Calculated properties

Within r2SCAN, Hg7In5 (C2/m) is found to have an adsorption energy of H by r2SCAN of 0.55 eV.
Within r2SCAN, the (001) α-ZrSi surface (Pnma) (slab: large) is found to have an adsorption energy of H by r2SCAN of -0.27 eV.
Within r2SCAN, the (101) L10 MnPt surface is found to have an adsorption energy of H by r2SCAN of -0.58 eV, an adsorption energy of O by r2SCAN of 0.25 eV and an adsorption energy of H less that of O by r2SCAN of -0.83 eV.
Within r2SCAN, the (001) Pd$_{2}$S$_{3}$ surface (Pmmn) is found to have an adsorption energy of H by r2SCAN of 0.83 eV, an adsorption energy of CO by r2SCAN of -0.075 eV and an adsorption energy of H less that of CO by r2SCAN of 0.90 eV.
the (001) TiGeSb surface (P4/nmm) (slab: large) was studied in r2SCAN, where its adsorption energy of H by r2SCAN equals -0.09 eV, its adsorption energy of CH3 by r2SCAN equals 0.40 eV and its adsorption energy of H less that of CH3 by r2SCAN equals -0.49 eV.
TiTa$_{4}$B$_{6}$ (Cmmm) was studied in r2SCAN (remark: −1.22 eV on another face), where its adsorption energy of H by r2SCAN equals -0.814 eV.
Within r2SCAN, the (001) Pd$_{7}$Se$_{4}$ surface (P2$_{1}$2$_{1}$2) is found to have an adsorption energy of H by r2SCAN of -0.26 eV, an adsorption energy of S by r2SCAN of -0.61 eV and an adsorption energy of H less that of S by r2SCAN of 0.35 eV.
Within r2SCAN, the (0001) AgCd$_{3}$ surface (P$\bar{6}$m2) is found to have an adsorption energy of H by r2SCAN of 0.55 eV, an adsorption energy of S by r2SCAN of -0.77 eV and an adsorption energy of H less that of S by r2SCAN of 1.32 eV.